Computed values

compound; space group; method; result
titanium(IV) oxide; Pnma, orthorhombic; DFT (PBE); unit cell volume (Z = 4) 204.2 Å³
K2SiSeS2; C2/m, monoclinic; r²SCAN+rVV10; unit cell volume (24 atoms) 670.3 Å³